First-principles data

Q: What does r2SCAN+SOC give for n-type carriers in Ca1 Lu2 O4 (space group Fd3̄m, cubic)?
A: The S at carrier concentration 1e+18 cm⁻³ and T = 300 K is -380 uV/K, the S at carrier concentration 1e+19 cm⁻³ and T = 300 K is -192 uV/K and the S at carrier concentration 1e+20 cm⁻³ and T = 300 K is -58 uV/K.

Task: estimate the HSE06+SOC result for holes in β′-molybdenum trioxide.
Answer: maximum S²σ/τ at room temperature 19 ×10¹⁰ W/(m K² s), maximum S²σ/τ at 600 K 34 ×10¹⁰ W/(m K² s) and maximum S²σ/τ at 900 K 46 ×10¹⁰ W/(m K² s)

Q: What does r2SCAN give for Ba1 Li4 Sb2 (space group R3̄m, rhombohedral)?
A: The CBM effective mass is 0.39 m_0.

Q: What does r2SCAN+rVV10 give for Cs3 Na1 S8 U3 (space group R3̄m, rhombohedral)?
A: The band center ε_3p − E_VBM of occupied S states is -2.80 eV.

Task: estimate the r2SCAN result for Ga1 O4 Sc1 Zn1 (space group Imma, orthorhombic).
Answer: volume per atom 11 A^3/atom

Task: estimate the r2SCAN result for La2 Mg16 Ru1 (space group R3m, rhombohedral).
Answer: PDOS(EF) of lanthanum 5d orbitals per eV per atom of La 1.13, PDOS(EF) of lanthanum 4f orbitals per eV per atom of La 0.097 and PDOS(EF) of ruthenium 4d orbitals per eV per atom of Ru 0.71

Q: What does LDA give for Ag2 Cs1 Se2 Tl1 (space group P3̄m1, trigonal)?
A: The formation energy per atom is -0.4 eV per atom.

Task: estimate the r2SCAN result for In2 O6 U1 (space group P321, trigonal).
Answer: volume per atom 13 A^3/atom